First-principles data

Cu2S (P43212), interstitial H
functional: r2SCAN, against HSE06's band edges
position of the defect's donor level below E_CBM: 0.87 eV
energy of the defect's acceptor level (E_VBM = 0): 1.36 eV
ionisation energy of the defect's deepest level with respect to the closer band edge: 0.86 eV
formation energy of H_i⁺ at the VBM: 0.88 eV